Compound, Symmetry, Method, Remark, Result
Zn2CdMg2Te5, Imm2, PBEsol, -, cell volume 625.1 Å³; number of formula units Z 2; volume per atom 31.25 Å³
ordered Mg0.8Cd0.2O, R-3m, MACE-MPA-0 (machine-learned potential), -, "volume of the conventional unit cell (hexagonal axes, 30 atoms) 312.4 Å³"
TaIrSn, F-43m, r2SCAN+rVV10, -, cell volume (Z = 4) 235.6 Å³
CuPd2Sc, P4/mmm, PET-OMat-S (machine-learned potential), -, unit cell volume 61.43 Å³; number of formula units Z 1
Rh2Sb, Fm-3m, r2SCAN, -, unit cell volume (Z = 4) 215.4 Å³
Pt2S2SeTe, P3m1, r2SCAN+D3(BJ), -, unit cell volume 124.0 Å³; number of formula units Z 1
InAg3Eu4As4, P-6m2, MACE-MPA-0 (machine-learned potential), -, cell volume V (12 atoms) 300.2 Å³
Al2NiPt, I-4m2, MS-PBEl, -, volume of the conventional unit cell (8 atoms) 105.8 Å³
Ga2TiZr3, Cmmm, r2SCAN, -, unit-cell volume 231.2 Å³; number of formula units Z 2
CsCu3S2, C2/m, r2SCAN, -, cell volume 471.4 Å³; number of atoms in the cell 24; volume per atom 19.64 Å³
Al2ZnSe4, I-4, r2SCAN, -, cell volume 338.7 Å³; number of formula units Z 2
tetragonal PbTiO3, P4mm, PET-OMat-S (machine-learned potential), doubtful: it relaxed to a cell whose proportions differ from the given one's by over 8%, volume of the unit cell 70.09 Å³; number of atoms in the cell 5
In2AgLiS4, I-4, r2SCAN+rVV10, -, unit cell volume (Z = 2) 373.6 Å³
Cu3Ni2Ba, P6/mmm, r2SCAN+SOC, -, unit cell volume 93.54 Å³; number of atoms in the cell 6
BaKB5O9, P21/c, LAK, -, volume of the conventional unit cell 796.2 Å³; number of atoms in the cell 64; volume per atom 12.44 Å³
ordered Sr0.5Ca1.5UN3, C2/m, r2SCAN, -, unit cell volume 374.9 Å³; number of atoms in the cell 24
Co2IrSn, R-3m, r2SCAN, -, "volume of the unit cell (hexagonal axes, 96 atoms) 1458 Å³; volume per atom 15.19 Å³"
LaMg4Ge3, P4/mmm, PET-OMat-S (machine-learned potential), -, cell volume (Z = 1) 178.9 Å³
TaSrTe3, P63/mmc, PBE, -, unit cell volume (Z = 2) 320.8 Å³
kesterite SnZnCu2S4, -, r2SCAN, -, unit cell volume 317.3 Å³; number of atoms in the cell 16
Cd3CaF4Cl4, Pm, HSE06+D3(BJ), -, volume of the conventional unit cell (12 atoms) 227.7 Å³
ScSb3Se4TeS, Pm, MACE-MPA-0+D3(BJ) (machine-learned potential), -, cell volume (10 atoms) 264.6 Å³; volume per atom 26.46 Å³
FeTi3, Pm-3n, HISS, -, unit cell volume 116.4 Å³; number of formula units Z 2
KZnAs, P63/mmc, r2SCAN+rVV10, -, unit cell volume (Z = 2) 154.1 Å³